Computed values

Crystal	Space group	Case	Method	CO adsorption energy (BEEF-vdW) [eV]
ZrTaN	P4/nmm	(001) surface	BEEF-vdW, on RPBE's structures	-0.79